MACE-MPA-0 (machine-learned potential) predicts that Zr6HfAl in P-6m2 has a lowest optical-branch frequency at the BZ center (negative for an imaginary mode) of 53.70 1/cm.